First-principles data

r2SCAN predicts that Mo2Ga2C [P6_3/mmc] has a transition temperature T_c calculated with μ* set to 0.10 of 0.12 K and a transition temperature T_c calculated with μ* set to 0.16 of 0.00 K.
r2SCAN predicts that Ti3TaC4 [Pm-3m] has a transition temperature T_c calculated with μ* set to 0.10 of 1.2 K and a transition temperature T_c calculated with μ* set to 0.16 of 0.12 K.